## AuInTe<sub>2</sub> in I-42d, tetragonal
DFT-r2SCAN results
unit cell volume (16 atoms): 533.7 Å³
volume per atom: 33.36 Å³

## LaIrGe3 in I4mm
DFT-r2SCAN results
unit cell volume (10 atoms): 199.8 Å³
volume per atom: 19.98 Å³

## Ge<sub>2</sub>Te<sub>3</sub> in R-3m, rhombohedral
DFT (LDA) results
unit cell volume (hexagonal axes, 15 atoms): 387.2 Å³

## Ga2Te3 in Cc
DFT-PBE results
unit cell volume (20 atoms): 672.1 Å³
volume per atom: 33.61 Å³

## Nd<sub>4</sub>SmN<sub>4</sub> in C2/m, monoclinic
DFT-r2SCAN results
unit cell volume: 343.3 Å³
number of formula units Z: 2

## Mg<sub>2</sub>Pb<sub>3</sub>Se<sub>4</sub>Te in Imm2, orthorhombic
DFT-HSE06 results
unit cell volume: 706.4 Å³
number of atoms in the cell: 20

## CsNa<sub>3</sub>TiS<sub>4</sub> in P-43m, cubic
HSEsol results
unit cell volume (9 atoms): 297.8 Å³

## AgGa<sub>2</sub>PSe<sub>2</sub> in I-4m2, tetragonal
DFT-PBEsol results
unit cell volume (Z = 2): 274.3 Å³
volume per atom: 22.86 Å³

## CuInGeS<sub>4</sub> in I-4, tetragonal
DFT-r2SCAN results
unit cell volume: 313.0 Å³
number of formula units Z: 2

## Li2Zn3O4 in Cmcm
DFT-r2SCAN results
unit cell volume: 389.5 Å³
number of formula units Z: 4

## In<sub>2</sub>BiS in R-3m, rhombohedral
DFT-PBEsol results
unit cell volume (hexagonal axes): 309.2 Å³
number of formula units Z: 3

## YScSe<sub>2</sub> in P-3m1, trigonal
MS-PBEl results
unit cell volume (4 atoms): 90.97 Å³

## DyFe8Co4 in I4/mmm
DFT-PBE results
unit cell volume (Z = 2): 328.4 Å³
volume per atom: 12.63 Å³

## AuCu<sub>2</sub>VSe<sub>4</sub> in P-42m, tetragonal
DFT-HSE06 results
unit cell volume (8 atoms): 194.0 Å³

## SrPdF<sub>6</sub> in Fm-3m, cubic
SevenNet-0 (machine-learned potential) results
unit cell volume: 660.5 Å³
number of atoms in the cell: 32

## InAl<sub>3</sub>O<sub>6</sub> in Cm, monoclinic
DFT (LDA) results
unit cell volume: 205.5 Å³
number of formula units Z: 2
volume per atom: 10.27 Å³

## LaMn<sub>2</sub>Al<sub>2</sub>B in P4/mmm, tetragonal
DFT-r2SCAN results
unit cell volume (6 atoms): 102.1 Å³

## Zn2SSe in P3m1
SevenNet-l3i5 (machine-learned potential) results
unit cell volume: 175.8 Å³
number of atoms in the cell: 8
volume per atom: 21.98 Å³

## V4Pd in Fmmm
PET-OMat-S (machine-learned potential) results
unit cell volume: 276.4 Å³
number of atoms in the cell: 20

## TaRuCoAl in Pmmm
DFT-r2SCAN results
unit cell volume: 56.11 Å³
number of formula units Z: 1

## Sc<sub>2</sub>Sn in P6<sub>3</sub>/mmc, hexagonal
HSE12+SOC results
unit cell volume: 134.7 Å³
number of formula units Z: 2

## Gd2La2O3N in Pm
SevenNet-l3i5 (machine-learned potential) results
unit cell volume: 129.2 Å³
number of atoms in the cell: 8

## WMoGe<sub>2</sub>Si<sub>2</sub> in Cm, monoclinic
AM05 results
unit cell volume: 336.3 Å³
number of atoms in the cell: 24

## Mg3Ti2VN6 in C2/m
DFT-r2SCAN results
unit cell volume (Z = 2): 230.6 Å³

## BaCdZnF<sub>6</sub> in Cmc2<sub>1</sub>, orthorhombic
DFT-r2SCAN results
unit cell volume (36 atoms): 516.2 Å³
volume per atom: 14.34 Å³

## AlGaN2 in P3m1
PET-OMAD-S+D3(BJ) (machine-learned potential) results
unit cell volume (8 atoms): 85.89 Å³

## YGa<sub>5</sub>N<sub>6</sub> in P-3m1, trigonal
DFT-PBEsol results
unit cell volume: 122.7 Å³
number of formula units Z: 1

## ZrB<sub>12</sub> in Fm-3m, cubic
PBEsol, at 300 K with vibrations, on the crystal relaxed again in that results
unit cell volume: 405.1 Å³
number of formula units Z: 4

## CaYAu2Li2 in Cm
HISS results
unit cell volume (Z = 2): 260.4 Å³

## Tl<sub>4</sub>Pb<sub>2</sub>Bi in Immm, orthorhombic
DFT-r2SCAN results
unit cell volume (Z = 2): 433.4 Å³

## Ni<sub>2</sub>AuAg in C2/m, monoclinic
DFT-PBE results
unit cell volume (Z = 2): 116.3 Å³

## fluorite-type CoSi<sub>2</sub> in Fm-3m, cubic
PET-MAD-S 1.6 (machine-learned potential) results
unit cell volume (Z = 4): 149.7 Å³